{"compound": "hexagonal MgLu2B6", "space_group": "P6/mmm", "method": "PET-MAD-S 1.6 (machine-learned potential)", "cell volume V (9 atoms) [Å³]": 95.52}
{"compound": "BaSr3H6Br2", "space_group": "Cm", "method": "PBEsol", "cell volume V [Å³]": 436.6, "number of formula units Z": 2}
{"compound": "tetragonal La2Pd3PtSb4", "space_group": "P-4m2", "method": "r2SCAN", "cell volume V [Å³]": 229.8, "number of atoms in the cell": 10}
{"compound": "rhombohedral In2Tl2Al3Sb7", "space_group": "R3m", "method": "r2SCAN", "cell volume V (hexagonal axes, 42 atoms) [Å³]": 1397}